Simulation summary

Within HSE06 hybrid DFT, interfacial aluminum impurity on silicon lattice sites, TiSi(010) on Si(110) (1.59×10¹⁴ per cm²) (remark: an idealized interface; the same calculation in r2SCAN failed its lab check) is found to have an electron Schottky barrier height shift, doped minus undoped of 0.16 eV.